{"formula": "GaAlAsP", "sg": "R3m", "xc": "HSE06", "theoretical smallest valence-to-conduction band separation at the same k-point [eV]": 2.23}
{"formula": "PbZrO3(001)/LaSF(001)", "xc": "r2SCAN+rVV10 with HSE06 band edges", "valence band offset of PbZrO3 with respect to LaSF [eV]": -0.57, "conduction band offset of PbZrO3 with respect to LaSF [eV]": 0.61}
{"formula": "Cs2US3", "sg": "C2/m", "xc": "r2SCAN+rVV10", "electron band mass [m_e]": 14.00}
{"formula": "alpha-PbO2-type GeO2", "case": "CB electrons", "xc": "r2SCAN with spin–orbit coupling", "maximum S²σ/τ at 300 K [×10¹⁰ W/(m K² s)]": 2.0, "maximum S²σ/τ at 600 K [×10¹⁰ W/(m K² s)]": 5.7, "maximum S²σ/τ at 900 K [×10¹⁰ W/(m K² s)]": 10}
{"formula": "anatase TiO2", "case": "(001) in-plane biaxial strain of -2%", "xc": "Buckingham (force field)", "strain energy per atom [meV per atom]": 12.59, "average in-plane stress (σ_xx + σ_yy)/2 (tensile > 0) [GPa]": -9.021}
{"formula": "LaAl0.25Sc0.75O3/BaHf0.5Ti0.5O3 heterojunction, strained to BaHf0.5Ti0.5O3 (001)", "xc": "a dielectric-dependent hybrid with spin–orbit coupling", "remark": "this method failed a lab check: barrier for electrons", "conduction band offset of BaHf0.5Ti0.5O3 with respect to LaAl0.25Sc0.75O3 [eV]": -2.01}
{"formula": "InGeO3", "sg": "C2/c", "xc": "r2SCAN", "effective mass of electrons along the crystallographic b axis [m_e]": 1.8, "effective electron mass in the c direction [m_e]": 2.0, "m_e* (⊥ bc) [m_e]": 5.4}
{"formula": "MgHgI2", "sg": "R-3m", "xc": "r2SCAN+rVV10", "magnitude of the I quadrupole coupling constant [MHz]": 6.35, "highest-frequency I NQR line [MHz]": 1.91}
{"formula": "ZrCo2Zn", "sg": "Fm-3m", "xc": "r2SCAN", "imaginary part of the interband dielectric function at 0.5 eV": 47, "imaginary part of the interband dielectric function at 0.75 eV": 39, "imaginary part of the interband dielectric function at 1 eV": 33, "imaginary part of the interband dielectric function at 1.25 eV": 35, "imaginary part of the interband dielectric function at 1.5 eV": 28, "imaginary part of the interband dielectric function at 2 eV": 21}
{"formula": "KCr(C2O4)2·2H2O", "sg": "C2/m", "xc": "r2SCAN with spin–orbit coupling", "orbital moment μ_L of Cr for b-axis magnetisation [μB]": -0.026}
{"formula": "SrMgPdGe2", "sg": "I-4m2", "xc": "PET-MAD-S 1.6 (machine-learned potential)", "lowest q = 0 optical phonon frequency ν_opt (minus sign if imaginary) [cm-1]": 77.68}
{"formula": "NbNi2Te2Se", "sg": "P21/m", "xc": "r2SCAN+rVV10", "elastic stiffness constant C11 [GPa]": 40.0, "elastic stiffness constant C12 [GPa]": 26.5, "elastic stiffness constant C13 [GPa]": 29.0, "elastic stiffness constant C22 [GPa]": 83.8, "elastic stiffness constant C23 [GPa]": 33.1, "elastic stiffness constant C33 [GPa]": 99.3}
{"formula": "TiIrCu4", "sg": "F-43m", "xc": "HSE06", "atomic volume [Å³/atom]": 13}
{"formula": "α-Bi2O2(SeO3)", "sg": "Aem2", "xc": "r2SCAN+rVV10", "incompressibility [GPa]": 51}
{"formula": "V2CoPtH", "sg": "P4/mmm", "xc": "r2SCAN", "(ρλ)_max (worst transport axis) [×10⁻¹⁶ Ω m²]": 14.4, "transport spin polarisation [%]": -3}
{"formula": "HfNbIr2", "sg": "P4/mmm", "xc": "r2SCAN", "η of the EFG at Hf": 0.00, "electric field gradient V_zz at Nb [×10²¹ V/m²]": 0.68, "η of the EFG at Nb": 0.00}